Within PBEsol+DMFT, monoclinic Fe₃Si₄ (space group #12) is found to have an electronic heat capacity coefficient γ of 36.855 mJ/(mol K²).